Calculated properties

sodium silver fluoride NaAgF2 (P21/m) / r2SCAN / unit cell volume (8 atoms): 106.6 Å³ / volume per atom: 13.32 Å³
Sn4GeTe5 (I4) / r2SCAN / unit cell volume: 633.2 Å³ / number of formula units Z: 2 / volume per atom: 31.66 Å³